Simulation summary

Zr2AuZn6 intermetallic (P-3m1) was studied in r²SCAN, where its N(EF) including spin-orbit coupling equals 0.53 per eV per atom.
Within r2SCAN+rVV10, cesium barium thallium antimonide (Cs2BaTlSb2) (Pmc2_1) is found to have a N(EF) including spin-orbit coupling of 0.23 per eV per atom.
PtAu2 intermetallic (P-3m1) was studied in r²SCAN, where its N(EF) including spin-orbit coupling equals 0.42 per eV per atom.
Within r²SCAN, strontium platinum phosphide (SrPtP2) (P2/m) is found to have a N(EF) including spin-orbit coupling of 0.08 per eV per atom.
CoPaPN (P4/nmm) was studied in r²SCAN, where its N(EF) including spin-orbit coupling equals 0.68 per eV per atom.
Within r²SCAN, HfZrPd4In2 intermetallic (P-6m2) is found to have a N(EF) including spin-orbit coupling of 0.58 per eV per atom.
Within r²SCAN, MnAuAl (P4/mmm) is found to have a N(EF) including spin-orbit coupling of 0.32 per eV per atom.
Within r2SCAN+rVV10, NbBi2 intermetallic (I4/mcm) is found to have a N(EF) including spin-orbit coupling of 0.67 per eV per atom.
Within r²SCAN, ZrReSi (P-62m) is found to have a N(EF) including spin-orbit coupling of 0.27 per eV per atom.
Within r²SCAN, Mg3Pd6Pt intermetallic (P2_1/m) is found to have a N(EF) including spin-orbit coupling of 0.51 per eV per atom.
Within r²SCAN, scandium hafnium nitride (Sc4HfN4) (R-3m) is found to have a N(EF) including spin-orbit coupling of 0.36 per eV per atom and an E_coh with spin-orbit coupling of 6.49 eV/atom.
La2Au2Zn3 intermetallic (C2/m) was studied in r²SCAN, where its N(EF) including spin-orbit coupling equals 0.51 per eV per atom.
Within r²SCAN, neptunium copper arsenide (NpCuAs2) (P4/nmm) is found to have a N(EF) including spin-orbit coupling of 0.37 per eV per atom.
PtCuAg (P3m1) was studied in r²SCAN, where its N(EF) including spin-orbit coupling equals 0.36 per eV per atom.
Y2CoPt intermetallic (Amm2) was studied in r²SCAN, where its N(EF) including spin-orbit coupling equals 0.71 per eV per atom and its E_coh with spin-orbit coupling equals 5.15 eV/atom.
Within r²SCAN, Mg2MoPt9 (P4/mmm) is found to have a N(EF) including spin-orbit coupling of 0.72 per eV per atom.